Calculated properties

According to DFT-HSE06, the (11-20) surface plane of Sr-Cu compound SrCu3 (R-3m) (4.2 Å thick film) has a density of electronic states g(E) within roughly 0.2 eV on either side of the Fermi level of 0.275 states/eV per atom. According to DFT-PBEsol, the Au-Al compound AuAl (P6/mmm) has a density of electronic states g(E) within roughly 0.2 eV on either side of the Fermi level of 0.367 states/eV per atom. At the DFT-HSE06 level, Er2SbSe (R-3m) shows a density of electronic states g(E) within roughly 0.2 eV on either side of the Fermi level of 0.351 states/eV per atom, a spin polarization near the Fermi level of -5.43 % and a largest on-site spin moment of 3.020 Bohr magnetons. According to HSE12, the (10-10) surface plane of Nb-Ru-Co compound Nb2RuCo3 (P6_3/mmc) (8.2 Å thick film) has a density of electronic states g(E) within roughly 0.2 eV on either side of the Fermi level of 0.265 states/eV per atom, a spin polarization near the Fermi level of 31.35 % and a largest on-site spin moment of 2.301 Bohr magnetons. At the DFT-PBEsol level, B2 rhodium aluminide ((001)-plane biaxial strain: +0.75%) shows a density of electronic states g(E) within roughly 0.2 eV on either side of the Fermi level of 0.330 states/eV per atom, a mean carrier speed at the Fermi energy of 5.048 10⁵ m/s, a strain energy per atom of 1.516 meV atom⁻¹ and a mean in-plane stress (negative in compression) of 2.592 GPa. At the SCAN+rVV10 level, the tin manganese chromium oxide SnMnCrO6 (P312) shows a density of electronic states g(E) within roughly 0.2 eV on either side of the Fermi level of 0.331 states/eV per atom, a spin polarization near the Fermi level of 100 % and a largest on-site spin moment of 2.711 Bohr magnetons. At the DFT (LDA) level, MoS3 (Imma) (-2% biaxial strain in the (001) plane) shows a density of electronic states g(E) within roughly 0.2 eV on either side of the Fermi level of 0.746 states/eV per atom. At the optB88-vdW level, Ta4AuC2Sb (P-6m2) shows a density of electronic states g(E) within roughly 0.2 eV on either side of the Fermi level of 0.305 states/eV per atom.